Simulation summary

## Zr4Ag [C2/m]
r²SCAN results
energy above hull: 73 meV/atom
cohesive energy: 5.11 eV/atom
states at Fermi level: 1.05 per eV per atom
unenhanced Sommerfeld coefficient: 12.40 mJ/(mol K²)
density: 7.14 g/cm³